First-principles data

CuPN2 (space group I-42d), +2.4% uniaxial strain along [001] by PBEsol → lowest zone-center optical phonon frequency (negative if imaginary) 118.9 cm⁻¹, c-axis component of the lattice thermal conductivity tensor at 300 K 17.81 W/(m·K)